Computed values

When Sn3CuNi4La2 [No. 115] is calculated with r2SCAN, the Drude plasma frequency is 3.74 eV, the root-mean-square Fermi velocity is 3.83 ×10⁵ m/s, the ρ·λ is 14.5 ×10⁻¹⁶ Ω m², the smallest intraband plasma frequency is 2.83 eV, the ωp,max is 4.12 eV and the resistivity scaling figure of merit ρλ for the best axis is 12.0 ×10⁻¹⁶ Ω m². We ran r2SCAN on CuAgAu [P21/m] and found that its Drude plasma frequency is 7.24 eV, its root-mean-square Fermi velocity is 10.4 ×10⁵ m/s, its ρ·λ is 10.3 ×10⁻¹⁶ Ω m², its smallest intraband plasma frequency is 6.54 eV, its ωp,max is 7.61 eV and its resistivity scaling figure of merit ρλ for the best axis is 8.56 ×10⁻¹⁶ Ω m². We ran r2SCAN on Ni9MgLa2 [No. 160] and found that its formation energy from the elements is -0.2 eV per atom. We ran r2SCAN and PBEsol+U on Sn12EuNa10 [No. 217] and found that its electronic part of the relative permittivity (εel) is 15.1, its ε_ion is 5.24, its refractive index is 3.88, its birefringence magnitude is 0.000, its reflectance R (hν < Eg) is 0.348 and its electronic polarizability volume is 139 Å³ per formula unit. We ran PBEsol on InScO3 [No. 148] and found that its static εr is 16. We ran PET-OMAD-S (machine-learned potential) on CuAuAgIn [Pmm2] (1 + 1 superlattice) and found that its shear modulus (VRH average) is 34.33 GPa, its polycrystalline Young's modulus (Hill) is 93.35 GPa, its maximum zone-centre phonon frequency ω_max of the modelled cell is 185.3 cm^-1, its Poisson's ratio (Hill) is 0.359, its polycrystalline longitudinal sound velocity is 3.593 km/s and its aggregate shear-wave velocity VS is 1.683 km/s. When Ca4Al3Sn [Pmm2] is calculated with r2SCAN, the C11 is 96.2 GPa, the C12 is 19.9 GPa, the C13 is 18.0 GPa, the C22 is 51.7 GPa, the C23 is 27.3 GPa and the C33 is 75.7 GPa. We ran r2SCAN on InAu2Mg2Sr [No. 164] and found that its ε″ (interband, 0.5 eV) is 62, its ε″ (interband, 0.75 eV) is 52, its ε″ (interband, 1 eV) is 31, its ε″ (interband, 1.25 eV) is 20, its ε″ (interband, 1.5 eV) is 19 and its ε″ (interband, 2 eV) is 21. We ran r2SCAN on RhPt5 [No. 189] and found that its mean atomic volume is 15 Å^3/atom. We ran GW (G0W0 from r2SCAN) on TiMoTe3F [P3m1] and found that its energy separation between the spin-up and spin-down valence band maxima is 0.09 eV, its energy separation between the spin-up and spin-down conduction band minima is 0.33 eV, its Z_VBM is 0.66 and its QP renormalization factor Z_CBM is 0.69. When TaTe5 [Cmcm] is calculated with vdW-DF3-opt2, the net magnetization is 0.0 μB per atom. When PtCu16Si7O24 [No. 6] is calculated with B3LYP, the mean atomic volume is 14 Å^3/atom. When Sb2AsTe2 [C2/m] is calculated with HSE06+D3(BJ), the DOS near EF (about ±0.4 eV) is 0.133 states/eV per atom. When Zn4ScLa [No. 191] is calculated with r2SCAN, the absorption cross section per particle volume (C_abs/V) for a small sphere immersed in water, 400 to 700 nm is 22 μm²/μm³ and the absorption cross section per particle volume (C_abs/V) for a small sphere immersed in water, 700 to 1350 nm is 7.3 μm²/μm³. When HfAuMg2 [F-43m] is calculated with LDA, the DOS near EF (about ±0.2 eV) is 0.455 states/eV per atom. We ran r2SCAN on NiPdZn2 [P4/mmm] and found that its shortest Ni–Zn distance is 2.57 Å and its shortest Pd–Zn distance is 2.57 Å. When Zn4Pd4La3 [No. 71] is calculated with r2SCAN, the G is 18.7 GPa, the tensile modulus is 52.3 GPa, the Poisson coefficient is 0.40, the mass density is 8.14 g/cm^3, the bulk modulus is 85.5 GPa and the universal anisotropic index is 3.7. When TiAmSbO6 [No. 149] is calculated with r2SCAN shifted to the HSE06 gap, the RI (long-wavelength limit) is 2.01, the electronic part of the relative permittivity (εel) is 4.05, the refractive index n (λ = 589 nm) is 2.07, the birefringence Δn at long wavelengths is 0.053, the Δn(589 nm) is 0.056 and the Vd is 22. When Ca3PN [No. 62] is calculated with r2SCAN, the shortest Ca–N distance is 2.39 Å and the shortest Ca–P distance is 2.93 Å. We ran r2SCAN + SOC on Ca3InAs2N [Immm] (remark: The undoped crystal's own electrons and holes change the coefficient by 10 μV/K or more up to 10¹⁹ per cm³ at 300 K, up to 10²⁰ at 600 K and up to 10²⁰ at 900 K, and the second set's often at heavier doping and lower temperature too. Those values, of which some even have their sign reversed, hang on the gap, and on giving electrons and holes the same relaxation time. r2SCAN usually makes a gap too narrow. HSE06 gives these bands a gap of 0.02 eV) and found that its undoped a-axis Seebeck coefficient at 300 K is 94 μV/K, its undoped a-axis Seebeck coefficient at 600 K is 1 μV/K, its undoped a-axis Seebeck coefficient at 900 K is -40 μV/K, its Seebeck coefficient Sb of the undoped material at 300 K is -127 μV/K, its Seebeck coefficient Sb of the undoped material at 600 K is -138 μV/K and its Seebeck coefficient Sb of the undoped material at 900 K is -140 μV/K. We ran PET-OMat-S (machine-learned potential) on HgTl2SiSe4 [No. 121] (-1.5% biaxial strain in the (100) plane) and found that its lowest q = 0 optical phonon frequency ν_opt (minus sign if imaginary) is 12.96 cm^-1. We ran r2SCAN on FeYGe3 [No. 63] and found that its net magnetization is 0.0 μB per atom. We ran r2SCAN on Cr2ZrCP [No. 63] and found that its d(log moment)/d(log volume) is 4.22 and its bulk modulus is 188 GPa. We ran r2SCAN on Zn5Se4S [No. 160] and found that its hydrogenic donor binding energy is 23.6 meV, its donor Bohr radius is 32.5 Å and its ε_static (point-charge screening) is 9.3.